| Compound | Symmetry | Theory | Result |
|---|---|---|---|
| monoclinic C₇H₁₃IO₅ | C2 | r2SCAN+rVV10 | unit-cell volume (Z = 4) 980.7 Å³; volume per atom 9.430 Å³ |
| monoclinic Ni₃Ba₃As₄ | C2 | r²SCAN | unit-cell volume 4098 Å³; number of formula units Z 16 |